Computed values

Si5O4N4 [Pmc2_1, orthorhombic] was studied in GGA-PBEsol, where its volume per atom equals 12.1 Å3/atom. Within r²SCAN, KPaAs2O8 [P-3m1, trigonal] is found to have a volume per atom of 17.3 Å3/atom.